Simulation summary

Formula & Space group & System & Functional & Remark & Result \\
\hline
Zr2Ni3Al5 & Cmc21 & - & DFT (r2SCAN) & - & stiffness coefficient c11 256 GPa; stiffness coefficient c12 75.3 GPa; stiffness coefficient c13 99.7 GPa; stiffness coefficient c22 252 GPa; stiffness coefficient c23 81.7 GPa; stiffness coefficient c33 212 GPa \\
ordered GeSe₀.₈₇₅S₀.₁₂₅ & #2 & F_Se center, 2i Wyckoff site with reduced coordinates (0.03, 0.52, 0.15) & r²SCAN+rVV10 with HSE06 band edges & - & FWHM at room temperature of the luminescence from electron capture by a centre of charge 0 0.23 eV \\
CsTi₃O₁₉P₅ & #8 & - & DFT (r2SCAN) & signs depend on the cell's orientation & electro-optical coefficient r11 -4.70 pm/V; electro-optical coefficient r21 3.34 pm/V; electro-optical coefficient r42 -2.99 pm/V; electro-optical coefficient r62 2.77 pm/V; electro-optical coefficient r23 -1.07 pm/V; electro-optical coefficient r51 -1.00 pm/V \\
Ta₂Ni₂Sn intermetallic & #65 & - & DFT-PBEsol & - & lowest zone-center optical phonon frequency (negative if imaginary) 78.80 cm-1 \\